| Crystal | Symmetry | Functional | Layer work function [eV] | Layer net moment [μB per formula unit] | Layer thickness between outermost nuclei [Å] | Layer strain when freed [%] | Layer spacing in the crystal [Å] | Shortest contact between layers [Å] |
|---|---|---|---|---|---|---|---|---|
| Mn3VSe8 | R-3m | r²SCAN+rVV10 | 5.43 | 10.06 | 2.89 | -0.4 | 6.00 | 3.72 |